{"compound": "calcium titanate-type MgAl2O4", "system": "Li-for-Mg substitution (LiMg)", "method": "DFT-HSE06", "remark": "further charges may be stable", "charge-state transition level (0/−1) referenced to the VBM [eV]": 0.71, "charge-state transition level (0/−1) under the CBM [eV]": 6.41}